Computed values

When Ba₃Sr₂CaTe₆ (space group C2/m, no. 12) is calculated with r2SCAN+rVV10, the highest phonon frequency ω_max is 178 cm⁻¹, the frequency of the highest longitudinal optical (LO) mode at the Γ point is 178 cm⁻¹, the DOS-weighted average phonon frequency ωav is 93 cm⁻¹, the TD derived from the average phonon frequency is 179 K, the maximum phonon gap is 0 cm⁻¹ and the zero-point energy is 17.4 meV atom⁻¹.
When ordered In₀.₇₅Al₀.₂₅As (space group P4̄3m, no. 215) is calculated with r2SCAN and r2SCAN+rVV10 (remark: signs depend on the cell's orientation), the ionic Pockels tensor component r41^ion is 0.95 pm/V.
We ran r2SCAN and r2SCAN+rVV10 on SrLaAuTe₂Se (space group Cmcm, no. 63) and found that its electronic dielectric constant is 8.58, its ε_ion is 10.9, its index of refraction (n) is 2.93, its linear birefringence is 0.029, its reflectivity below the band gap is 0.241 and its electronic polarizability is 30.7 Å³ per formula unit.
When KTlIn₂Se₄ (space group I422, no. 97) is calculated with HSE, the calculated smallest direct gap is 2.92 eV.
We ran r2SCAN+rVV10 on Sr₂YUS₆ (space group P2₁/c, no. 14) and found that its average volume per atom is 25.6 Å³/atom.
We ran r2SCAN with HSE06 band edges on Vac_Sb in half-Heusler ZrRhSb and found that its no. of unpaired e⁻ (charge +1) is 0.00, its no. of unpaired e⁻ (charge 0) is 1, its no. of unpaired e⁻ (charge -2) is 3 and its no. of unpaired e⁻ (charge -3) is 2.
When Hᵢ in Li₂ScIO₆ (space group R3, no. 146) (in equilibrium with the competing phases the host would decompose into) is calculated with r2SCAN with HSE06 band edges, the energy of formation for net charge +1 with the electron chemical potential at the VBM is -1.52 eV, the energy of formation for net charge 0 with the electron chemical potential at the VBM is 1.93 eV and the energy of formation for net charge -1 with the electron chemical potential at the VBM is 5.10 eV.
We ran r2SCAN+rVV10 with HSE06 band edges on Cr_Cd in CaCdSn₂Se₄ (space group P2/m, no. 10) (Δμ at the growth limit of lowest defect ΔHf) (remark: further charges may be stable) and found that its formation energy with the Fermi level at midgap is 0.25 eV.
When cubic SnTe(100) with a cubic CaO(100) overlayer is calculated with r2SCAN+rVV10 with HSE06 band edges, the valence band offset Ev(CaO) − Ev(SnTe) is -2.13 eV and the conduction band offset Ec(CaO) − Ec(SnTe) is 2.92 eV.
When Rb₂TeBr₄ (space group I4/mmm, no. 139) (lattice fixed to that of Rb₂SeBr₄) is calculated with optB88-vdW, the lowest Γ-point phonon frequency excluding acoustic modes (imaginary reported as negative) is 18.76 cm⁻¹.
When SrIr₂Si₂ (space group Fmmm, no. 69) is calculated with N12, the electronic density of states near the Fermi level (within about 0.4 eV) is 0.294 states/eV per atom.
We ran BEEF-vdW on BaTaO₃ (space group Pm3̄m, no. 221) and found that its average volume per atom is 14.1 Å³/atom.